Task: estimate the r2SCAN meta-GGA result for Ta3V2BeSi3 in P63/mcm.
Answer: volume of the conventional unit cell (Z = 2) 246.2 Å³